{"compound": "Sc5Al4", "space_group": "P6_3/mcm, hexagonal", "method": "DFT-r2SCAN", "mean atomic volume [Å³/atom]": 20.4}
{"compound": "Ta8Nb3", "space_group": "C2/m", "method": "DFT-r2SCAN", "optical reflectivity R at 450 nm [%]": 45, "optical reflectivity R at 550 nm [%]": 40, "optical reflectivity R at 633 nm [%]": 51, "optical reflectivity R at 650 nm [%]": 56}
{"compound": "ScHf4N5", "space_group": "R-3m, rhombohedral", "method": "DFT-r2SCAN", "modulus of elasticity in shear [GPa]": 168, "Young modulus [GPa]": 416, "ν": 0.24, "ρ [g/cm³]": 11.9, "modulus of hydrostatic compression [GPa]": 267, "elastic anisotropy index Aᵁ": 0.25}
{"compound": "Na3Ba2PaS6", "space_group": "C2/m", "method": "r²SCAN+rVV10", "DOS effective mass md* of the conduction band [m_0]": 21, "Nc at 300 K [cm^-3]": 2.4e+21, "energy distance from the lowest conduction band to the next [eV]": 0.16, "effective hole mass [m_0]": 1.6, "hole density-of-states effective mass [m_0]": 2.8, "effective density of states for holes at T = 300 K [cm^-3]": 1.2e+20}
{"compound": "CaLaFeTaO6", "space_group": "Pc", "method": "r²SCAN+U", "rms displacement of Ca along the a axis at 298 K [Å]": 0.088, "rms vibrational amplitude of Ca in the b direction at 298 K [Å]": 0.085, "rms vibrational amplitude of calcium in the c direction at 298 K [Å]": 0.094, "rms displacement of La along the a axis at 298 K [Å]": 0.079, "rms vibrational amplitude of La in the b direction at 298 K [Å]": 0.079, "rms vibrational amplitude of lanthanum in the c direction at 298 K [Å]": 0.078}
{"compound": "huntite-type thulium aluminum borate", "method": "DFT-r2SCAN", "electric field gradient (EFG) Vzz at aluminum nuclei [×10²¹ V/m²]": -0.36, "asymmetry parameter of the electric field gradient at Al": 0.13, "abs(CQ) for Al [MHz]": 1.28, "maximum aluminum nuclear quadrupole resonance (NQR) frequency [MHz]": 0.382}
{"compound": "FeTe3O7Cl", "space_group": "P2_1/c, monoclinic", "method": "r²SCAN+U+rVV10", "energy above the convex hull [meV atom⁻¹]": 10, "ρ [g/cm³]": 4.87, "formation energy per atom including spin-orbit coupling [eV per atom]": -1.223}
{"compound": "Ca2Sc2Sn2O", "space_group": "I4/mmm, tetragonal", "method": "DFT-r2SCAN", "ε2 at 0.5 eV excluding the intraband (Drude) term": 13, "ε2 at 0.75 eV excluding the intraband (Drude) term": 16, "ε2 at 1 eV excluding the intraband (Drude) term": 13, "ε2 at 1.25 eV excluding the intraband (Drude) term": 12, "ε2 at 1.5 eV excluding the intraband (Drude) term": 13, "ε2 at 2 eV excluding the intraband (Drude) term": 13}
{"compound": "MgLu2SiO6", "space_group": "R-3, rhombohedral", "method": "DFT (LDA)", "theoretical E_gap [eV]": 5.03}
{"compound": "LiNi3O4", "space_group": "C2/m, monoclinic", "method": "spin-polarised G₀W₀@HSE06 (with PBEsol+U's spin-orbit coupling added)", "exchange splitting of the conduction band minimum from G0W0 on top of HSE06 including spin-orbit coupling [eV]": 0.66, "QP band gap Eg (G0W0/HSE06, with SOC) [eV]": 1.97, "energy of the lowest unoccupied d state above the CBM (G0W0 on HSE06, with SOC) [eV]": 0.00}
{"compound": "ZnMn3O7·3H2O", "space_group": "R-3, rhombohedral", "method": "r²SCAN+U+rVV10 and HSE06", "εs": 11.7}
{"compound": "Pd8GaAs2", "space_group": "Immm, orthorhombic", "method": "DFT-r2SCAN", "incompressibility [GPa]": 155}
{"compound": "Ca3Al2Si2", "space_group": "Immm, orthorhombic", "method": "r²SCAN+SOC", "remark": "The undoped crystal's own electrons and holes change the coefficient by 10 μV/K or more up to 10²¹ per cm³ at 300 K, up to 10²¹ at 600 K and up to 10²¹ at 900 K, and the second set's often at heavier doping and lower temperature too. Those values, of which some even have their sign reversed, hang on the overlap, and on giving electrons and holes the same relaxation time. r2SCAN can close a real gap. HSE06 gives these bands no gap", "σ/τ at zero doping and T = 300 K [×10¹⁸ per Ω m s]": 140, "σ/τ at zero doping and T = 600 K [×10¹⁸ per Ω m s]": 140, "σ/τ at zero doping and T = 900 K [×10¹⁸ per Ω m s]": 140}
{"compound": "amorphous Fe74.8B18Co5Nb2Ag0.2", "method": "DFT-r2SCAN", "remark": "a learned potential made the glass", "mass density [g/cm³]": 7.50}
{"compound": "Sr2Ir2Ga3", "space_group": "C2/m, monoclinic", "method": "DFT-r2SCAN", "spectral width of the indefinite-permittivity range [eV]": 0.00, "⟨ε2^inter⟩ (800–2500 nm)": 33}
{"compound": "Ca3Zn2Al7", "space_group": "R-3m, rhombohedral", "method": "DFT-r2SCAN", "Ca 3d partial density of states at the Fermi level per eV per Ca atom": 0.38, "Zn 3d partial density of states at the Fermi level per eV per Zn atom": 0.011, "Al 3p partial density of states at the Fermi level per eV per Al atom": 0.30}
{"compound": "RbSc5Te8", "space_group": "C2/m, monoclinic", "system": "evaluated at temperature T = 300 K", "method": "r²SCAN+rVV10", "median phonon MFP for thermal transport [nm]": 8.6, "median vg (heat carriers) [km/s]": 1.5, "median relaxation time τ of the heat carriers [ps]": 6.5}
{"compound": "Pr(NO3)3·6H2O", "space_group": "P-1, triclinic", "method": "r²SCAN+rVV10", "electron effective mass m* [m_0]": 23.00}
{"compound": "BaSrZr2O6", "space_group": "Cmmm", "method": "DFT-r2SCAN", "net spin moment [Bohr magnetons per atom]": 0.00}
{"compound": "ZrV3B4", "space_group": "Pmm2, orthorhombic", "method": "DFT-r2SCAN", "ωp [eV]": 3.06, "RMS Fermi velocity [×10⁵ m/s]": 3.44, "figure of merit ρ0λ [×10⁻¹⁶ Ω m²]": 19.0, "minimum plasma frequency [eV]": 2.22, "ħω_p (max) [eV]": 3.70, "ρλ along the most favorable axis [×10⁻¹⁶ Ω m²]": 13.9}
{"compound": "HfSe2 (0001)/AlGaAs2 (112) [zincblende (110)] heterostructure", "method": "r²SCAN+rVV10 with HSE06 band edges", "valence band offset (film relative to the substrate) [eV]": -0.38, "conduction band offset (film relative to the substrate) [eV]": -1.13}
{"compound": "Zr2CO", "space_group": "R-3m, rhombohedral", "method": "DFT-r2SCAN", "ε2 at 0.5 eV excluding the intraband (Drude) term": 81, "ε2 at 0.75 eV excluding the intraband (Drude) term": 21, "ε2 at 1 eV excluding the intraband (Drude) term": 7.1, "ε2 at 1.25 eV excluding the intraband (Drude) term": 3.7, "ε2 at 1.5 eV excluding the intraband (Drude) term": 5.7, "ε2 at 2 eV excluding the intraband (Drude) term": 10}
{"compound": "Cd5(BO3)3F", "space_group": "Cm", "method": "DFT-r2SCAN", "remark": "has imaginary modes", "most negative vibrational frequency of the lattice [cm-1]": -41, "maximum phonon frequency [cm-1]": 1353, "highest long-wavelength LO phonon frequency ωLO [cm-1]": 1349}
{"compound": "Pb2PdCl6", "space_group": "P2_1/c, monoclinic", "method": "r²SCAN+rVV10", "remark": "without LO-TO splitting", "highest Γ-point phonon frequency [cm-1]": 328}
{"compound": "Pt6GaSb", "space_group": "P4/mmm, tetragonal", "method": "DFT-HSE06", "theoretical band gap including spin-orbit coupling [eV]": 0.00}
{"compound": "Rb3MnIn3Br8", "space_group": "R-3m, rhombohedral", "method": "r²SCAN+U+rVV10 shifted to the HSE06 gap", "ordinary-ray index of refraction at a wavelength of 589 nm": 1.96, "refractive index along the c axis at 589 nm": 1.91}
{"compound": "BaBi2O4", "space_group": "C2/m, monoclinic", "method": "r²SCAN+rVV10", "hole density-of-states effective mass [m_0]": 4.0, "effective density of states for holes at T = 300 K [cm^-3]": 2e+20, "energy offset between the first and second valence bands [eV]": 0.16}
{"compound": "chromium", "space_group": "Im-3m, cubic", "expt.": "C11 350 GPa (bcc, single crystal, 298 K), C12 67.8 GPa (single crystal, 293 K), C44 99 GPa (bcc, 298 K)", "method": "DFT-r2SCAN", "C11 [GPa]": 303, "C12 [GPa]": 8.5, "C44 [GPa]": 107}
{"compound": "Li2Pd3O4", "space_group": "Immm, orthorhombic", "method": "DFT-r2SCAN", "energy above the convex hull [meV atom⁻¹]": 63, "E_coh [eV per atom]": 4.03, "ρ [g/cm³]": 6.61}
{"compound": "Sr2Ag3Al4Si", "space_group": "P-4m2, tetragonal", "method": "DFT-r2SCAN", "Sr 4d partial density of states at the Fermi level per eV per Sr atom": 0.50, "Ag 4d partial density of states at the Fermi level per eV per Ag atom": 0.067, "Al 3p partial density of states at the Fermi level per eV per Al atom": 0.50, "Si 3p partial density of states at the Fermi level per eV per Si atom": 0.27}
{"compound": "RbNa3Ca4Cl12", "space_group": "Im-3", "method": "r²SCAN+rVV10", "Bader volume averaged over Rb sites [Å^3]": 28.4, "Bader volume averaged over Na sites [Å^3]": 10.7, "Bader volume averaged over Ca sites [Å^3]": 12.8, "Bader volume averaged over Cl sites [Å^3]": 35.1}
{"compound": "CoMnCrO4", "space_group": "P4_122, tetragonal", "method": "r²SCAN+U", "one-dimensional rms displacement of Co atoms at 0 K [Å]": 0.033, "one-dimensional rms displacement of Mn atoms at 0 K [Å]": 0.041, "one-dimensional rms displacement of Cr atoms at 0 K [Å]": 0.036, "one-dimensional rms displacement of O atoms at 0 K [Å]": 0.050}